Calculated properties

compound & space group & method & remark & result \\
\hline
Hf$_{2}$Ti intermetallic & No. 187 & r2SCAN & - & unit cell volume 61.56 Å³; number of atoms in the cell 3 \\
TiCo8 & I4/mmm & r2SCAN & doubtful & cell volume V 202.6 Å³; number of formula units Z 2 \\
francium bismuth fluoride FrBiF$_{6}$ & No. 148 & HSE06 & - & unit cell volume (hexagonal axes, Z = 3) 518.7 Å³ \\
TaPd$_{2}$ intermetallic & No. 71 & r2SCAN & - & unit cell volume (6 atoms) 93.24 Å³ \\
Si2B2O7 & C2 & r2SCAN & - & conventional cell volume (Z = 2) 245.1 Å³; volume per atom 11.14 Å³ \\
hafnium tungsten oxide HfWO$_{4}$ & No. 13 & r2SCAN & - & cell volume V (Z = 2) 142.4 Å³ \\
Ta4InGeN2 & P-6m2 & PBEsol & - & unit-cell volume (Z = 1) 115.3 Å³ \\
Ca$_{2}$Ga$_{3}$Al intermetallic & No. 8 & PBEsol & - & conventional cell volume 249.7 Å³; number of formula units Z 2 \\
NbW2RuN4 & P3m1 & PET-MAD-S 1.6 (machine-learned potential) & - & unit cell volume 81.94 Å³; number of atoms in the cell 8 \\
rock salt YP & No. 225 & r2SCAN & - & volume of the unit cell 183.5 Å³; number of formula units Z 4 \\
zinc sulfide ZnS$_{2}$ & No. 205 & PBE & - & unit cell volume 215.9 Å³; number of atoms in the cell 12; volume per atom 17.99 Å³ \\
ilmenite-type ZnTiO$_{3}$ & No. 148 & rigid-ion Morse (force field) & - & unit cell volume (hexagonal axes, 30 atoms) 310.7 Å³ \\
Y3ZnIn3Ge2 & P-62m & r2SCAN & - & volume of the conventional unit cell 202.0 Å³; number of atoms in the cell 9 \\
barium copper oxide BaCuO$_{2}$ & No. 191 & r2SCAN+U & - & volume of the unit cell 216.7 Å³; number of atoms in the cell 12 \\
LaB$_{2}$C$_{2}$ & No. 127 & r2SCAN & - & volume of the conventional unit cell 116.3 Å³; number of atoms in the cell 10 \\
MgZrF6 & Fm-3m & r2SCAN & - & unit cell volume (Z = 4) 508.1 Å³ \\